Calculated properties

crystal & symmetry & functional & unit-cell volume (16 atoms) [Å³] \\
\hline
CoZr$_{3}$ & Pnma, No. 62 & BEEF-vdW & 323.5 \\